monoclinic Al5Pt3Si (space group C2/c, No. 15) / r2SCAN meta-GGA / modulus of elasticity in shear: 43.2 GPa / Young's modulus E: 118 GPa / Poisson's ratio: 0.37 / density: 8.20 g cm⁻³ / modulus of hydrostatic compression: 150 GPa / universal anisotropy factor A_U: 0.21
tetragonal Cu4Fe3Ni (space group P-4m2, No. 115) / DFT (PBEsol) / total magnetic moment per atom: 1.0 μB/atom
tetragonal MgMoO6Sr2, vacant oxygen site (Va(O)), site 8h at 0.22 0.29 0 / r2SCAN with HSE06 band edges (remark: further charges may be stable) / full width at half maximum of the emission band at room temperature for hole capture at charge +1: 0.63 eV
Li3BaCaPN4 (space group P-1) / an optimally tuned hybrid (PBE-based, with a spin-orbit correction) / calculated E_g,dir − E_g,fund (OT hybrid functional): 0.17 eV
monoclinic CdSSe5Zn5 (space group Cm, No. 8), +1.2% shear strain between [001] and [010] / HSE06 hybrid DFT / calculated band gap E_g: 2.4 eV
cubic Nb6TaZn (space group Pm-3, No. 200) / r2SCAN meta-GGA (remark: metallic, and in good metals electrons carry most of the heat) / Pugh's ratio B/G: 3.19 / longitudinal sound velocity: 5.12 km/s / transverse speed of sound: 2.41 km/s / v_m: 2.71 km/s / Debye temperature T_D: 309 K / theoretical minimum κ_L: 0.81 W m⁻¹ K⁻¹
KLi2UCl6 (space group C2/c) / r2SCAN+U / Cl 3p-band center vs. VBM (occupied states): -4.02 eV
orthorhombic HgSe (space group Pnma, No. 62), -1.5% biaxial strain in the (100) plane / HSE06+D3(BJ) / calculated band gap E_g: 0.8 eV [measured: unstrained HgSe (F-43m): band gap = 0.0 eV (zero-gap material)]
orthorhombic BiO6Pt3 (space group Cmmm, No. 65) / r2SCAN meta-GGA / V_zz(Bi): -4.86 ×10²¹ V/m² / η_Q(Bi): 0.59 / unsigned quadrupole coupling constant (QCC) of Bi: 49.5 MHz / highest Bi NQR frequency: 8.02 MHz
triclinic Al4Ba3O9 (space group P-1, No. 2) / r2SCAN meta-GGA / electron effective mass: 0.47 mₑ
Sm2Dy3Ge4 (space group P21/c) / r2SCAN meta-GGA / density: 8.12 g cm⁻³ / signed distance to the hull of all other phases (positive above): -9 meV/atom / electronic DOS g(E_F): 0.44 per eV per atom
orthorhombic CrInSe3 (space group Pnma, No. 62), at 600 K / r2SCAN+rVV10 / frequency ω at which the normalized cumulative κ_L reaches 50%: 32 cm⁻¹ / frequency ω at which the normalized cumulative κ_L reaches 90%: 80 cm⁻¹